Calculated properties

When valence-band holes in Na3BS3 (C2/c) is calculated with HSE06+SOC, the thermoelectric power at 600 K and a carrier density of 1e+18 cm⁻³ is 784 μV K⁻¹, the thermoelectric power at 600 K and a carrier density of 1e+19 cm⁻³ is 585 μV K⁻¹, the thermoelectric power at 600 K and a carrier density of 1e+20 cm⁻³ is 387 μV K⁻¹ and the thermoelectric power at 600 K and a carrier density of 1e+21 cm⁻³ is 192 μV K⁻¹.